Within r2SCAN meta-GGA, La<sub>4</sub>Mg<sub>3</sub>Ni (space group #123) is found to have a density of 4.93 g/cm3.

KBi2 (space group Fd-3m) was studied in r2SCAN meta-GGA, where its density equals 7.03 g/cm3, its crystal binding energy relative to isolated atoms equals 2.16 eV/atom and its DOS at E<sub>F</sub> equals 0.39 per eV per atom.

Experiment gives (CaSO4)2(H2O) (bassanite, C2) a density of 2.731 g/cm³ (from X-ray cell). Within r2SCAN meta-GGA, Ca2(SO4)2·H2O (space group P31) is found to have a density of 2.68 g/cm3.

CrNi2Al (space group P4/mmm) was studied in r2SCAN meta-GGA, where its density equals 6.745 g/cm3 and its mean nearest-neighbour distance equals 2.487 angstrom.

CrAgAl2 (space group P-3m1) was studied in r2SCAN meta-GGA, where its density equals 5.30 g/cm3, its crystal binding energy relative to isolated atoms equals 3.40 eV/atom and its DOS at E<sub>F</sub> equals 0.293 per eV per atom.

Mg<sub>3</sub>Al<sub>2</sub>Si<sub>6</sub>O<sub>18</sub> (space group #66) was studied in r2SCAN meta-GGA, where its density equals 2.54 g/cm3, its energy above the lowest-energy combination of other phases equals 19 meV atom⁻¹ and its crystal binding energy relative to isolated atoms equals 6.23 eV/atom.

Within r2SCAN+rVV10, ZnB₂Se₄ (space group Pban) is found to have a density of 4.20 g/cm3, an energy above the lowest-energy combination of other phases of 158 meV atom⁻¹ and a crystal binding energy relative to isolated atoms of 3.80 eV/atom.

amorphous As19Se47Te34 was studied in r2SCAN+rVV10 (remark: a learned potential made the glass), where its density equals 4.92 g/cm3.

Within r2SCAN meta-GGA, Mg<sub>2</sub>PtSi (space group #194) is found to have a density of 6.70 g/cm3, an energy above the lowest-energy combination of other phases of -12 meV atom⁻¹, a crystal binding energy relative to isolated atoms of 4.11 eV/atom and a DOS at E<sub>F</sub> of 0.20 per eV per atom.

Within r2SCAN meta-GGA, YGeAsO6 (space group P-31c) is found to have a density of 5.45 g/cm3, an energy above the lowest-energy combination of other phases of 42 meV atom⁻¹ and a crystal binding energy relative to isolated atoms of 5.41 eV/atom.

Within r2SCAN+rVV10, Sc<sub>3</sub>InSe<sub>6</sub> (space group #43) is found to have a density of 4.91 g/cm3, an energy above the lowest-energy combination of other phases of 45 meV atom⁻¹ and a crystal binding energy relative to isolated atoms of 4.76 eV/atom.

Sr3MgCo2O6 (space group C2) was studied in r2SCAN meta-GGA (remark: not the ground state), where its density equals 4.575 g/cm3, its mean nearest-neighbour distance equals 2.054 angstrom, its lattice parameter a equals 9.828 angstrom, its lattice constant b equals 5.661 angstrom, its lattice parameter c equals 6.537 angstrom and its β angle of the conventional unit cell equals 90.10 deg.